Calculated properties

Compound	Symmetry	Functional	Unit cell volume [Å³]	Number of atoms in the cell	Volume per atom [Å³]
tetragonal Ag8Fe	I4/mmm, tetragonal	BEEF-vdW	324.5	18	18.03